Computed values

| crystal | method | terrace barrier [eV] | descent barrier [eV] |
|---|---|---|---|
| Pd grown at 390 K and 0.3 ML/s on Pd(100) under a strain of +2% | GGA-PBE | 0.750 | 0.844 |